| Formula | Space group | Functional | Remark | Net moment [μB/formula unit] |
|---|---|---|---|---|
| HgNa2SiTe4 | I-42m | r2SCAN+rVV10 | - | 0.00 |
| CaPdF4 (calcium palladium fluoride) | I4/mcm | PBE0 | - | 0.00 |
| Sr2SnRuO6 (strontium tin ruthenium oxide) | I4/m | WC | another spin order may be lower | 2.0 |
| Li-Pd-Be-Al compound LiPdBeAl | F-43m | DFT-PBE | - | 0.00 |
| SrCoAgP (strontium cobalt silver phosphide) | P4/nmm | DFT-r2SCAN | - | 0.00 |
| Sr2Rh5B4 (strontium rhodium boride) | Fmmm | DFT-r2SCAN | - | 0.00 |
| Pt2NiGe (platinum nickel germanide) | I4/mcm | DFT-PBE | - | 0.00 |
| PbGe3Se4 | Pmn2_1 | r2SCAN+rVV10 | - | 0.00 |
| Ta-Fe-Co compound Ta2Fe3Co | P6_3/mmc | DFT-r2SCAN | - | 8.20 |
| BaZnAs2 (barium zinc arsenide) | Imm2 | DFT-r2SCAN | - | 0.00 |
| Ti-V-Co-Sn compound TiV2Co6Sn3 | Immm | DFT-PBEsol | another spin order may be lower | 7.81 |
| Co-Pd-Ni compound Co2PdNi | I-4m2 | BLYP | another spin order may be lower | 4.52 |
| Y3Fe2Si3 (yttrium iron silicide) | Cmcm | DFT-PBE | - | 0.00 |
| CaIr2O5 (calcium iridium oxide) | P2/m | DFT-r2SCAN | the magnetic order is undecided | 0.01 |
| BeB2O4 | P2/c | r2SCAN+rVV10 | - | 0.00 |
| Sr-Ga compound Sr3Ga5 | P-62m | DFT-r2SCAN | - | 0.00 |
| PtTeCl | C2/m | r2SCAN+D4 | - | 0.00 |
| Ca2IrN3 (calcium iridium nitride) | I4mm | DFT-PBE | - | 0.00 |
| TiNiSb (titanium nickel antimonide) | F-43m | DFT-PBE | - | 0.00 |
| Co-Zn compound CoZn4 | P2_13 | r2SCAN+rVV10 | - | 0.00 |
| Rh3Cu2Ag2 | Cmcm | DFT-r2SCAN | another spin order may be lower | 0.50 |
| TaHf3CaBa2KO12 | P1 | DFT-r2SCAN | - | 0.00 |
| Co2NiSi2 (cobalt nickel silicide) | Pmma | DFT-r2SCAN | the magnetic order is undecided | 0.5 |
| DyIr2Si2 (dysprosium iridium silicide) | I4/mmm | DFT-r2SCAN | 4f moments left out | 0.00 |
| cubic perovskite VSrO3 | - | SCAN | doubtful | 1.00 |
| Ti2Cd | P63/mmc | WC | another spin order may be lower | 1.58 |
| Na3PbF6 (sodium lead fluoride) | R3 | rev-vdW-DF2 | the magnetic order is undecided | 0.84 |
| tetragonal triuranium silicide | - | DFT-r2SCAN | - | 1.6 |
| cesium tetrafluoromanganate(II) | I4/mmm | LDA+U | other calculations of this phase find no net moment | 5.00 |
| Nb4CuTe2Se6 | C2/m | DFT-r2SCAN | - | 0.00 |
| Co-Ni-Pt compound CoNiPt6 | I4/mmm | DFT-r2SCAN | another spin order may be lower | 5.29 |
| Mg5CBi2 | Pnma | r2SCAN+rVV10 | - | 0.00 |